compound; symmetry; theory; Fermi-level density of states [per eV per atom]
tetragonal CaIr2TaV; I-4m2; r2SCAN meta-GGA; 0.67
Nb2CoNi3; P63/mmc; r2SCAN meta-GGA; 1.29